Computed values

We ran r2SCAN on NaPtSb [F-43m] and found that its cell volume is 260.8 Å³ and its number of formula units Z is 4.
We ran r2SCAN+U on Ca2NiSbO6 [P-1] and found that its cell volume is 227.8 Å³, its number of formula units Z is 2 and its volume per atom is 11.39 Å³.
We ran PBEsol on monoclinic Ge1 O8 Si3 [No. 5] and found that its cell volume is 352.7 Å³, its number of formula units Z is 2 and its volume per atom is 14.70 Å³.
We ran PET-MAD-S 1.6 (machine-learned potential) on ZnInF6 [R-3] and found that its cell volume (hexagonal axes, Z = 3) is 309.3 Å³ and its volume per atom is 12.89 Å³.
We ran PET-OMat-S+D3(BJ) (machine-learned potential) on rhombohedral As1 I6 La1 [No. 146] and found that its cell volume (hexagonal axes, 24 atoms) is 985.3 Å³.
When rhombohedral Ga3 In4 N6 Sb1 [No. 160] is calculated with SevenNet-l3i5 (machine-learned potential), the cell volume (hexagonal axes) is 681.9 Å³, the number of formula units Z is 3 and the volume per atom is 16.24 Å³.
We ran PET-MAD-S 1.6 (machine-learned potential) on Nb4RuMo3 [P4/mmm] and found that its cell volume (8 atoms) is 132.8 Å³ and its volume per atom is 16.59 Å³.
When Hf3Zr2Sb3 [P63/mcm] is calculated with r2SCAN+rVV10, the cell volume (16 atoms) is 347.5 Å³ and the volume per atom is 21.72 Å³.
We ran r2SCAN on monoclinic Al1 Nb1 O9 V2 [No. 12] and found that its cell volume is 615.7 Å³ and its number of formula units Z is 4.
We ran PBEsol on orthorhombic Pt1 Re2 Ru1 Si2 [No. 31] and found that its cell volume (12 atoms) is 163.6 Å³ and its volume per atom is 13.63 Å³.
We ran BEEF-vdW on monoclinic Pb1 S1 Se2 Te1 Zn3 [No. 6] and found that its cell volume is 221.2 Å³, its number of formula units Z is 1 and its volume per atom is 27.65 Å³.
We ran r2SCAN+U on WSi2O6 [C2/c] and found that its cell volume (Z = 4) is 444.6 Å³.